DFT results

| compound | symmetry | system | theory | result |
|---|---|---|---|---|
| orthorhombic SnGe8Pb3 | #25 | - | r2SCAN+SOC | near-Fermi-level density of states (DOS, window half-width ≈ 0.4 eV) 0.144 states/eV per atom |
| hexagonal trinickel silicide (Ni3Si) | #194 | substitutional Fe on the Ni site, 1 in 18 | DFT-r2SCAN | near-Fermi-level density of states (DOS, window half-width ≈ 0.4 eV) 0.680 states/eV per atom; DOS spin polarization near EF -18.56 %; total magnetic moment per cell 4.135 Bohr magnetons; largest atomic spin magnetic moment 2.931 Bohr magnetons |